Calculated properties

With r²SCAN, we obtain for AlCOSc (P6₃mc, no. 186) an E_f of -1.93 eV/atom.
Calculations on YCo2Sn2 (P21/m) with r²SCAN yield a stiffness coefficient c11 of 139 GPa, a stiffness coefficient c12 of 48.2 GPa, a stiffness coefficient c13 of 70.2 GPa, a stiffness coefficient c22 of 147 GPa, a stiffness coefficient c23 of 72.6 GPa and a stiffness coefficient c33 of 112 GPa.
Calculations on Bi₂LiMnO₆ (R3, no. 146) with r²SCAN+U shifted to the HSE06 gap yield a calculated absorption threshold measured from the band-gap energy of 0.07 eV, an absorption threshold for vertical transitions at α = 10 μm⁻¹ of 1.45 eV, an absorption coefficient at 589 nm from direct transitions of 0.40 per μm and an ideal solar cell efficiency η (thickness L = 0.5 μm, direct absorption) of 24.9 %.
Calculations on BaGeLi₂STe₃ (Cm, no. 8) with r²SCAN+rVV10 yield an energy separation between the two highest valence bands of 0.65 eV.
With r²SCAN, we obtain for Ni₃Th₇ (P6₃mc, no. 186) a bulk modulus B of 75 GPa.
With r²SCAN+rVV10, we obtain for Rb2Ce2CdSe6 (C2/m) an electric field gradient (EFG) V_zz at cadmium nuclei of -2.26 ×10²¹ V/m² and a (V_xx − V_yy)/V_zz at the Cd site of 0.66.
Calculations on Ca2Pt3Cu (P63/mmc) with r²SCAN yield a L* of 77, an a* of 2, a CIELAB yellow-blue coordinate b* of -2 and a C* of 3.
Calculations on Mg3TiRh4 (P4/mmm) with HSE (remark: without LO-TO splitting) yield a highest-frequency Γ mode without LO–TO splitting of 348 cm^-1.
Calculations on Ca5MnP4 (Cm) with r²SCAN yield a mean atomic volume of 24.6 Å3/atom.
Calculations on F₂Fe₂OS₂Sr₂ (I4/mmm, no. 139) with r²SCAN yield an upper limit of the phonon spectrum of 528 cm^-1, a mean phonon frequency of 210 cm^-1, a first-moment Debye temperature of 404 K, a largest gap in the phonon spectrum of 57 cm^-1, a ZPVE of 39.1 meV/atom and a c_v at 298 K of 0.501 J/(g K).
Calculations on LaCuSi3 (Cmmm) with r²SCAN yield an average Bader volume per La atom of 20.9 Å^3, an average Bader volume per Cu atom of 14.3 Å^3 and an average Bader volume per Si atom of 19.1 Å^3.
Calculations on Cd2ZnPuO6 (R3) with r²SCAN yield a stiffness coefficient c15 of 3.0 GPa.
With r²SCAN+U+rVV10, we obtain for TlSrFe2Cl8 (C2/m) an electric field gradient (EFG) V_zz at iron nuclei of 12.0 ×10²¹ V/m² and a (V_xx − V_yy)/V_zz at the Fe site of 0.27.
Calculations on tellurium on the sulfur site in Cu₂MgSSiTe₃ (Cm, no. 8) (optimal growth conditions for forming the defect) with r²SCAN+rVV10 with HSE06 band edges (remark: Its formation energy is below zero at every Fermi level, so either the crystal takes up this defect in bulk, or a competing phase that would limit it isn't listed) yield a formation energy with the Fermi level at midgap of -0.33 eV.
With HSE, we obtain for Li₂S₄TaV (P6̄m2, no. 187) a calculated direct gap E_g^dir of 0.32 eV.
With HSE, we obtain for AsBiO₄ (I4₁/amd, no. 141) a calculated direct gap E_g^dir of 4.92 eV and a calculated band gap with SOC of 4.02 eV.